Calculated properties

triclinic Na₂Fe(CO₃)₂ [No. 2] / r²SCAN+U / volume: 11 Å³/atom
orthorhombic La₇Pt₉Bi₂ [No. 65] / GGA-PBE / volume: 25 Å³/atom